V₂O₅ [P4/n, No. 85], temperature: 900, bands: hse06, carriers: electrons, doping: 19
functional: AMSET without the carriers' screening of phonons (r²SCAN's bands fitted to HSE06's, with spin-orbit coupling)
mobility of electrons at 900 K by AMSET: 2 cm²/(V s)
mobility of electrons at 900 K by AMSET along the second-best axis: 3 cm²/(V s)
share of polar phonons in the pure crystal's scattering of electrons at 900 K: 96 %
rate at which polar phonons scatter electrons in the pure crystal at 900 K: 468.8 per ps
mobility with 10¹⁹ electrons per cm³ at 900 K by AMSET: 2 cm²/(V s)
conductivity with 10¹⁹ electrons per cm³ at 900 K by AMSET: 3 S/cm

Mg2Cd3TeS4 [Cmc21], temperature: 900, bands: hse06, carriers: electrons, doping: 19
functional: AMSET without the carriers' screening of phonons (r²SCAN's bands fitted to HSE06's, with spin-orbit coupling)
mobility of electrons at 900 K by AMSET: 36 cm²/(V s)
mobility of electrons at 900 K by AMSET along the second-best axis: 35 cm²/(V s)
share of polar phonons in the pure crystal's scattering of electrons at 900 K: 96 %
rate at which polar phonons scatter electrons in the pure crystal at 900 K: 202.5 per ps
mobility with 10¹⁹ electrons per cm³ at 900 K by AMSET: 32 cm²/(V s)
conductivity with 10¹⁹ electrons per cm³ at 900 K by AMSET: 51 S/cm